Calculations on tantalum molybdenum silicide (TaMoSi) in P-62m, no. 189 with OFR2 yield a unit cell volume of 135.9 Å³ and a number of atoms in the cell of 9. With r²SCAN, we obtain for MnCr4Ir4 intermetallic in Imm2, no. 44 (remark: not the ground state; doubtful) a unit cell volume (Z = 2) of 247.1 Å³. Calculations on indium aluminum nitride (In5AlN6) in P-4m2, no. 115 with SCAN yield a unit cell volume (Z = 1) of 174.8 Å³ and a volume per atom of 14.57 Å³. With GAM, we obtain for In3AlGa2As3Sb3 in P31m, no. 157 a unit cell volume of 374.0 Å³ and a number of atoms in the cell of 12. Calculations on NiAlO2 in R-3m with LDA yield a unit cell volume (hexagonal axes) of 110.9 Å³, a number of atoms in the cell of 12 and a volume per atom of 9.240 Å³. Calculations on Y4Ni3Bi8 intermetallic in P-4m2, no. 115 with r2SCAN+rVV10 yield a unit cell volume of 376.1 Å³ and a number of atoms in the cell of 15. With AM05, we obtain for rock-salt GeS in Fm-3m, no. 225 a unit cell volume of 155.8 Å³ and a number of formula units Z of 4. With SevenNet-l3i5 (machine-learned potential), we obtain for InAgO in Cmme (remark: doubtful: it relaxed to a cell whose proportions differ from the given one's by over 8%) a unit cell volume of 237.6 Å³ and a number of atoms in the cell of 12. Calculations on ThCr2Si2-type SrCo2P2 in I4/mmm, no. 139 with PBE yield a unit cell volume (Z = 2) of 166.3 Å³. Calculations on potassium strontium bismuth oxide (KSrBi2O6) in Pmc2_1, no. 26 with r²SCAN yield a unit cell volume (20 atoms) of 301.2 Å³. With r²SCAN, we obtain for Si3GeS4Se4 in P1, no. 1 a unit cell volume of 299.1 Å³ and a number of formula units Z of 1. Calculations on normal spinel MgAl2O4 with PBEsol yield a unit cell volume of 532.5 Å³ and a number of formula units Z of 8. With r²SCAN, we obtain for LuPdCd intermetallic in P-62m, no. 189 a unit cell volume of 185.3 Å³ and a number of atoms in the cell of 9. With r2SCAN+SOC, we obtain for ZnTiIr2 intermetallic in Fm-3m, no. 225 a unit cell volume (16 atoms) of 224.8 Å³. With HSE06, we obtain for barium platinum oxide (BaPtO3) in P6_322, no. 182 a unit cell volume (Z = 2) of 171.9 Å³. Calculations on Cd6Te5Se in Cm, no. 8 with r²SCAN yield a unit cell volume of 820.0 Å³ and a number of atoms in the cell of 24. Calculations on SnGeSTe in P4mm with PET-OMat-S (machine-learned potential) yield a unit cell volume of 112.3 Å³ and a number of formula units Z of 1. With HSE06, we obtain for NaTaO3 in Cmmm a unit cell volume of 256.6 Å³, a number of formula units Z of 4 and a volume per atom of 12.83 Å³. With r²SCAN, we obtain for rutile PtO2 in P4_2/mnm, no. 136 a unit cell volume of 66.00 Å³ and a number of atoms in the cell of 6. With HSE06, we obtain for W3Mo5 intermetallic in P4/mmm, no. 123 a unit cell volume of 124.5 Å³ and a number of atoms in the cell of 8. Calculations on Hf2CoAl3 in Cmmm with PBEsol yield a unit cell volume of 194.1 Å³ and a number of atoms in the cell of 12. With PBEsol, we obtain for L10 PtZn in P4/mmm, no. 123 a unit cell volume of 27.98 Å³ and a number of atoms in the cell of 2. With HSE06, we obtain for Pb3Sn3SeS5 in Cm a unit cell volume of 659.1 Å³ and a number of formula units Z of 2. Calculations on MnAu7 in I4/mmm with SevenNet-l3i5 (machine-learned potential) yield a unit cell volume of 280.0 Å³ and a number of atoms in the cell of 16. Calculations on cadmium germanide (Cd2Ge) in Fm-3m, no. 225 with r²SCAN yield a unit cell volume (12 atoms) of 278.1 Å³. With r2SCAN+U, we obtain for MgMnFeF6 in C2/m a unit cell volume of 435.2 Å³ and a number of atoms in the cell of 36. Calculations on chromium molybdenum nitride (CrMoN2) in Pmm2, no. 25 with SevenNet-0 (machine-learned potential) yield a unit cell volume (4 atoms) of 37.77 Å³. Calculations on Na2PdHg in F-43m with r²SCAN yield a unit cell volume of 319.5 Å³ and a number of formula units Z of 4. Calculations on iridium germanide (IrGe) in P6_3/mmc, no. 194 with MACE-MPA-0 (machine-learned potential) yield a unit cell volume of 66.20 Å³, a number of atoms in the cell of 4 and a volume per atom of 16.55 Å³. Calculations on CaPd2PAs in I4mm, no. 107 with r2SCAN+rVV10 yield a unit cell volume of 176.3 Å³ and a number of atoms in the cell of 10. Calculations on Au4CuIn intermetallic in C2/m, no. 12 with PET-OMat-S (machine-learned potential) yield a unit cell volume (12 atoms) of 212.1 Å³ and a volume per atom of 17.68 Å³. With HSE06, we obtain for titanium indium carbide (Ti2InC) in R3m, no. 160 a unit cell volume (hexagonal axes) of 178.2 Å³, a number of formula units Z of 3 and a volume per atom of 14.85 Å³.